1. rubidium lithium molybdate (RbLiMoO₄) [#159]: DFT-r2SCAN unit cell volume 251.1 Å³, number of formula units Z 2, volume per atom 17.94 Å³
2. NaInTe₂ [#122]: r2SCAN+rVV10 cell volume (16 atoms) 594.6 Å³
3. dimolybdenum carbide (Mo₂C) [#60]: DFT-r2SCAN volume of the conventional unit cell (12 atoms) 148.9 Å³
4. B2 MgY: DFT-PBEsol unit-cell volume (2 atoms) 53.07 Å³
5. CsPt2P2 [I4/mmm]: DFT-r2SCAN unit cell volume 245.8 Å³, number of formula units Z 2
6. L12 TaCo3 [Pm-3m]: DFT-PBEsol cell volume 46.16 Å³, number of atoms in the cell 4, volume per atom 11.54 Å³
7. CaZn₂As₂ [#164]: DFT-r2SCAN volume of the conventional unit cell (5 atoms) 104.1 Å³
8. Sr₂MgBi₂ [#36]: r2SCAN+rVV10 cell volume V 705.0 Å³, number of formula units Z 4